{"compound": "HgCdTeSe", "space_group": "R3m", "system": "interstitial H atom (H_i)", "method": "HSE06 hybrid DFT", "E(+/0) - E_VBM [eV]": 0.40, "E_CBM - E(+/0) [eV]": 0.00}
{"compound": "Dy2O3", "space_group": "P-3m1", "system": "C on O's site, site 1a at 0 0 0", "method": "DD-RSH-CAM", "remark": "further charges may be stable; 4f levels left out", "E(4+/3+) - E_VBM [eV]": 3.25, "E_CBM - E(4+/3+) [eV]": 3.71, "E_CBM - E(3+/+) [eV]": 3.38, "E(+/0) - E_VBM [eV]": 3.59, "E_CBM - E(+/0) [eV]": 3.36}
{"compound": "Ag2HgSnSe4", "space_group": "Pmn2_1", "system": "interstitial H atom (H_i)", "method": "HSE06 hybrid DFT", "E(+/0) - E_VBM [eV]": 0.47, "E_CBM - E(+/0) [eV]": 0.00}
{"compound": "HgCd3Te4", "space_group": "I-42m", "system": "In on Cd's site, site 2b at 0 0 0.5", "method": "r2SCAN+rVV10 with HSE06 band edges", "E(+/0) - E_VBM [eV]": 1.14, "E_CBM - E(+/0) [eV]": 0.01}
{"compound": "Bi4Ge3O12", "space_group": "I-43d", "system": "Ge on Bi's site", "method": "r2SCAN with HSE06 band edges", "E(+/0) - E_VBM [eV]": 2.07, "E_CBM - E(+/0) [eV]": 2.89, "E(0/-) - E_VBM [eV]": 2.16, "E_CBM - E(0/-) [eV]": 2.79}
{"compound": "anatase (TiO2)", "system": "Al–vacancy complex (AlTi–VO)", "method": "r2SCAN meta-GGA", "E(2+/+) - E_VBM [eV]": -0.06}
{"compound": "MgZnSn2As4", "space_group": "I-4", "system": "Fe on Sn's site, site 2b at 0 0 0.5", "method": "r2SCAN+rVV10 with HSE06 band edges", "E(0/-) - E_VBM [eV]": 0.24, "E_CBM - E(0/-) [eV]": 0.73}
{"compound": "orthorhombic perovskite SrHfO3", "space_group": "Pnma", "system": "F incorporated on the O sublattice (FO), 4c site (0.48, 0.25, 0.57)", "method": "HSE06 hybrid DFT", "E(+/0) - E_VBM [eV]": 5.85, "E_CBM - E(+/0) [eV]": 0.01}
{"compound": "Ba2AlNbO6", "space_group": "Fm-3m", "system": "Ba vacancy", "method": "r2SCAN with HSE06 band edges", "remark": "further charges may be stable", "E(2+/-) - E_VBM [eV]": 0.51, "E_CBM - E(2+/-) [eV]": 3.97, "E(-/2-) - E_VBM [eV]": 0.59, "E_CBM - E(-/2-) [eV]": 3.89}
{"compound": "wurtzite BeO", "space_group": "P63mc", "system": "vacancy of Be next to a vacancy of Be", "method": "HSE06 hybrid DFT", "remark": "v_Be–v_Be(-3) may not be converged; v_Be–v_Be(-4) may not be converged; v_Be–v_Be can rearrange into a lower defect", "E(3-/4-) - E_VBM [eV]": 4.23, "E_CBM - E(3-/4-) [eV]": 5.34}
{"compound": "corundum (Al2O3)", "system": "Ge–N complex (GeAl–NO)", "method": "PBE0", "E(2+/+) - E_VBM [eV]": 1.19, "E(+/0) - E_VBM [eV]": 2.35, "E(0/2-) - E_VBM [eV]": 6.80}
{"compound": "GaAlN2", "space_group": "P3m1", "system": "O on N's site, site 1b at 1/3 2/3 0.87", "method": "HSE06 hybrid DFT", "remark": "further charges may be stable", "E(+/-) - E_VBM [eV]": 4.15, "E_CBM - E(+/-) [eV]": 0.06}
{"compound": "Sr3AlSb3", "space_group": "Cmce", "system": "interstitial Al", "method": "HSE06 hybrid DFT", "E(3+/2+) - E_VBM [eV]": 0.41, "E_CBM - E(3+/2+) [eV]": 0.62, "E(2+/+) - E_VBM [eV]": 0.51, "E_CBM - E(2+/+) [eV]": 0.51, "E(+/0) - E_VBM [eV]": 1.00, "E_CBM - E(+/0) [eV]": 0.03}
{"compound": "TiAs2O7", "space_group": "C2/c", "system": "Ho incorporated on the Ti sublattice (HoTi)", "method": "r2SCAN with HSE06 band edges", "remark": "further charges may be stable; 4f levels left out", "E(0/-) - E_VBM [eV]": 1.16, "E_CBM - E(0/-) [eV]": 3.42}
{"compound": "orthorhombic Sb2Se3", "space_group": "Pnma", "system": "Zn incorporated on the Sb sublattice (ZnSb), 4c site (0.03, 0.25, 0.17)", "method": "HSE06 hybrid DFT", "E(+/-) - E_VBM [eV]": 0.47, "E_CBM - E(+/-) [eV]": 0.98}
{"compound": "CdAlSbS", "space_group": "R3m", "system": "Mg incorporated on the Al sublattice (MgAl)", "method": "r2SCAN+rVV10 with HSE06 band edges", "E(0/-) - E_VBM [eV]": 0.06, "E_CBM - E(0/-) [eV]": 0.99}